SevenNet-0 (machine-learned potential) run on BaCaMg2Zn2 [Amm2] finished: unit cell volume = 649.5 Å³, number of atoms in the cell = 24
vdW-DF2 run on LiCuInAlTeS3 [P1] finished: unit-cell volume = 196.7 Å³, number of atoms in the cell = 8
r²SCAN run on SrAlIO6 [P312] finished: unit-cell volume (9 atoms) = 119.1 Å³, volume per atom = 13.23 Å³
PET-OMat-S (machine-learned potential) run on CoCu [R-3m] finished: volume of the conventional unit cell (hexagonal axes, Z = 3) = 67.86 Å³
rev-vdW-DF2 run on Pb2Ge2Se3Te [Pm] finished: cell volume = 229.1 Å³, number of formula units Z = 1, volume per atom = 28.63 Å³
MACE-MPA-0 (machine-learned potential) run on RuAl3 [P63/mmc] finished: cell volume V (Z = 2) = 122.3 Å³, volume per atom = 15.29 Å³
HSE run on HfZrTi2O8 [P-42m] finished: cell volume V = 124.6 Å³, number of atoms in the cell = 12
mBEEF run on Sn2BO3Br [P321] finished: unit-cell volume (7 atoms) = 140.2 Å³